Calculated properties

Crystal  Space group  Functional  Remark  Net moment [μB/formula unit]
F5NiOSn  C2/m, no. 12  PBE+U  another spin order may be lower  3.00
chromium arsenide (CrAs)  P63/mmc, no. 194  GGA-PBE  other calculations of this phase find no net moment  2.48
CoFe4In2  R-3m, no. 166  SCAN+rVV10  -  11.42
Ba2IrO3  Immm, no. 71  r²SCAN  -  0.00
CaCl6Mn  R3, no. 146  r2SCAN+U  -  3.00
Na2V3F8  C2/m  r2SCAN+U  -  0.00
CaSnTe4Tl2  I-42m, no. 121  r2SCAN+rVV10  -  0.00
O12TaTi5  C2/m, no. 12  r2SCAN+U  -  1.00